Calculated properties

* KCu3Te2 (C2/m), self-trapped electron: r2SCAN meta-GGA (remark: no self-trapped carrier was found) E_trap 0.00 eV
* magnesite (MgCO3) (R-3c, No. 167), electron self-trapping: r2SCAN meta-GGA E_trap 1.32 eV, Ec − Et 3.68 eV, energy cost of the lattice distortion 2.36 eV, hopping activation energy Ea 0.73 eV
* orthorhombic Ta2Pt3Se8 (Pbam, No. 55), hole self-trapping: r2SCAN meta-GGA (remark: no self-trapped carrier was found) E_trap 0.00 eV
* ilmenite-type CuVO3 (R-3), self-trapped hole: r2SCAN meta-GGA (remark: no self-trapped carrier was found) E_trap 0.00 eV
* AgMoO2(PO4) (P21/c), self-trapped electron: r2SCAN meta-GGA E_trap 0.52 eV, Ec − Et 1.15 eV, energy cost of the lattice distortion 0.63 eV, hopping activation energy Ea 0.16 eV
* orthorhombic BaCaMgSbP (Cmc21, No. 36), electron self-trapping: r2SCAN+rVV10 (remark: no self-trapped carrier was found) E_trap 0.00 eV
* Ag4CdSi2S7 (Cc), self-trapped electron: r2SCAN meta-GGA (remark: no self-trapped carrier was found) E_trap 0.00 eV
* orthorhombic Mg2(BO3)F (Pnma, No. 62), hole self-trapping: r2SCAN meta-GGA E_trap 1.24 eV, energy level above the valence band maximum 2.71 eV, energy cost of the lattice distortion 1.47 eV, hopping activation energy Ea 0.20 eV
* Mg2TeS (P3m1), self-trapped hole: r2SCAN+rVV10 (remark: no self-trapped carrier was found) E_trap 0.00 eV
* rhombohedral Ba2NH (R-3m, No. 166), electron self-trapping: r2SCAN meta-GGA (remark: no self-trapped carrier was found) E_trap 0.00 eV
* cubic BaZrO3 (Pm-3m, No. 221), electron self-trapping: r2SCAN meta-GGA (remark: no self-trapped carrier was found) E_trap 0.00 eV
* monoclinic As2TeSe2 (C2/m, No. 12), hole self-trapping: r2SCAN+rVV10 (remark: The perfect crystal gains by a distortion that a defect or a carrier set off in another calculation, so it is probably unstable at 0 K, and these numbers are for the undistorted form; no self-trapped carrier was found) E_trap 0.00 eV